Computed values

ThTa2O7 (C2/m) by G0W0@r²SCAN, with spin-orbit coupling where it matters, averaged at 300 K, over all directions => average electron effective mass (G0W0) 0.86 m_0